At the r²SCAN+U with independent particles and r²SCAN+U's gap, where absorption reaches 1 per μm level, CaLaTiWO6 (#7) (remark: by direct transitions alone, 0.32 eV above the indirect gap) shows a photon energy at which the absorption coefficient reaches 1 μm⁻¹ of 1.69 eV. According to r2SCAN meta-GGA, PbBAsO5 (#144) has a volume of 12.8 Å³ per atom. According to r2SCAN meta-GGA, the (110) facet of tetragonal PbTiO3 (#99) (terminated by half a plane of O, with PbTiO beneath, from the bulk band edges) has a surface electron affinity (EA) of 3.91 eV. According to optB86b-vdW, TaMoS3Te (P3m1) (remark: doubtful) has a ΔHf of -0.83 eV atom⁻¹.